| Crystal | Space group | System | Functional | Remark | Result | observed |
|---|---|---|---|---|---|---|
| ZrTi₂S₃Se₃ | #156 | - | optB88-vdW | - | volume 22.2 Å³ per atom | - |
| TiPt₄S₁₀ | #164 | neutral S vacancy (V_S) (site 4 of 5), supercell size: 45 atoms, reference: pure elements | GAM | doubtful: it includes the strain energy of another functional's geometry | formation energy 0.70 eV | - |
| dolomite (CaMg(CO₃)₂) | - | Al replacing Mg (Al_Mg), at the chemical potential limit most favorable to the defect | r²SCAN with HSE06 band edges | - | formation energy with Fermi level in mid gap 0.62 eV | - |
| Ag4In3Sn2 | C2/m | - | DFT (r2SCAN) | - | reflectance (450 nm) 75 %; reflectance (550 nm) 74 %; reflectance (633 nm) 76 %; reflectance (650 nm) 77 % | - |
| Mo₀.₇₅W₀.₂₅Se₂/HfNCl bilayer | - | - | r²SCAN+rVV10 with HSE06 band edges | - | electron barrier from the lower sheet into the upper 0.348 eV | - |
| WN₂ | #227 | electrons | r²SCAN with spin–orbit coupling | The undoped crystal's own electrons and holes change the coefficient by 10 μV/K or more up to 10¹⁸ per cm³ at 900 K, and the second set's often at heavier doping and lower temperature too. Those values hang on the gap, and on giving electrons and holes the same relaxation time. r2SCAN usually makes a gap too narrow. HSE06 gives these bands a gap of 1.36 eV | Seebeck coefficient at 600 K (doping 1e+18 per cm³) -456 μV/K; Seebeck coefficient at 600 K (doping 1e+19 per cm³) -263 μV/K; Seebeck coefficient at 600 K (doping 1e+20 per cm³) -105 μV/K | - |
| BiO₂ | #141 | - | hybrid DFT (HSE06) | - | calculated band gap 0.00 eV | BiO2 (monoclinic, C2/c): optical gap = 2.0 eV (powder, UV-Vis diffuse reflectance) |
| CaRuIrP₂ | #119 | - | DFT (r2SCAN) | - | states at Fermi level with spin-orbit coupling 0.29 per eV per atom; cohesive energy with spin-orbit coupling 5.23 eV/atom | - |
| Ge₂S₃ | #62 | Br replacing S (Br_S), 4c position, (x, y, z) = (0.18, 0.25, -0.0), growth chemical potentials minimizing the defect's E_form | r²SCAN+rVV10 with HSE06 band edges | further charges may be stable | formation energy with Fermi level at valence band top (charge +1) -0.09 eV | - |
| Mg₆Rh₅Ag | #65 | - | DFT (r2SCAN) | metallic, and in good metals electrons carry most of the heat | bulk over shear modulus 1.97; longitudinal sound speed 5.29 km/s; transverse sound speed 2.91 km/s; mean sound speed 3.25 km/s; Debye temperature 391 K; minimum lattice thermal conductivity 1.0 W/(m K) | - |
| LiNbO3-type ZnSnO₃ | - | ε_biax = +3% in the (112̄0) plane, all other strains zero | DFT (PBEsol) | doubtful | mean electronic relative permittivity 5.358; long-wavelength refractive index (mean over directions) 2.315 | - |
| Y₂Co₂SiGe | #74 | - | DFT (PBEsol) | - | volume 17.2 Å³ per atom | - |
| TiPd₂ | #139 | - | DFT (PBEsol) | - | lowest optical phonon at the zone centre (negative if imaginary) 142.5 cm⁻¹ | - |
| In₂Al₄P₃Sb₃ | #115 | - | DFT (PBEsol) | - | formation energy -0.21 eV per atom | - |
| ScHf₃ | #194 | - | DFT (r2SCAN) | - | elastic constant (C11) 180 GPa; elastic constant (C12) 52.5 GPa; elastic constant (C13) 54.1 GPa; elastic constant (C33) 177 GPa; elastic constant (C44) 57.8 GPa | - |
| Ni₂IrInB | #123 | - | DFT (r2SCAN) | - | colour CIELAB (L*) 77; colour CIELAB (a*) -1; colour CIELAB (b*) 12; colour CIELAB (C*) 12 | - |
| Cu₃VTe₃S | #160 | - | DFT (r2SCAN) | - | elastic constant (C11) 75.7 GPa; elastic constant (C12) 25.8 GPa; elastic constant (C13) 20.5 GPa; elastic constant (C33) 59.7 GPa; elastic constant (C44) 21.4 GPa; elastic constant (C14) 0.7 GPa | - |
| La4Co3MnO12 | P-1 | (001) surface, ending in 2 O over CoMn and, on the other side, ending in O over La2O | DFT (r2SCAN) | - | mean surface energy 1.48 J/m²; mean tensile surface stress averaged over directions 2.1 N/m | - |
| KLaZnS3 | Pnma | - | DFT (r2SCAN) | - | calculated band gap 2.75 eV | - |
| 6H hexagonal perovskite Ba₃Cr₂MoO₉ | - | - | r²SCAN+U and HSE06 | - | static dielectric constant 19.3 | - |
| Ti₂TaAl | #63 | - | DFT (r2SCAN) | - | elastic constant (C44) 53.8 GPa; elastic constant (C55) 83.2 GPa; elastic constant (C66) 60.9 GPa | - |
| La₂PtPdP₂ | #187 | biaxially strained by +2% in the (0001) plane | DFT (PBEsol) | - | volume 20.9 Å³ per atom | - |
| Mn₃Si | #225 | ε_[001] = -3.6%, uniaxial | PET-OMat-S (machine-learned potential) | - | lowest optical phonon at the zone centre (negative if imaginary) 227.1 cm⁻¹ | - |
| La₅Ge₂Si | #140 | - | DFT (r2SCAN) | - | plasma frequency 1.80 eV; rms Fermi velocity 2.30 ×10⁵ m/s; resistivity times mean free path 38.1 ×10⁻¹⁶ Ω m²; lowest plasma frequency 1.44 eV; highest plasma frequency 1.96 eV; resistivity times mean free path along best axis 32.3 ×10⁻¹⁶ Ω m² | - |